DFT results

HSE run on Sr3MnN3 (P63/m), (0001) surface, 13.0 Å film (remark: doubtful: it includes the strain energy of another functional's geometry) finished: γ_surf = 0.6 J m-2
r2SCAN+rVV10 run on PbSiP₂ (I4̄2d, no. 122), (310) face (remark: perhaps lowered by a distortion) finished: γ_surf = 0.8 J m-2
r2SCAN+rVV10 run on CdSnF₆ (R3̄, no. 148), (011̄2) face finished: γ_surf = 0.5 J m-2
r²SCAN run on Ba₂TiOF₆ (Cc, no. 9), (010) face, top layer F, then BaF finished: γ_surf = 0.5 J m-2
HSE run on CsHgBiF₆ (P312, no. 149), (112̄0) face, 9.4 Å thin film finished: γ_surf = 0.2 J m-2
r2SCAN+U run on LiIrMo₃O₈ (P6₃mc, no. 186), (101̄0) face finished: γ_surf = 1.8 J m-2
r²SCAN run on PtSnO₄ (Cmmm, no. 65), (130) face (remark: may be polar) finished: γ_surf = 1.5 J m-2
r²SCAN run on LiTaO3 (Pnma), (011) surface, ending in half a plane of O over half a plane of Li, half a plane of O and TaO finished: γ_surf = 0.8 J m-2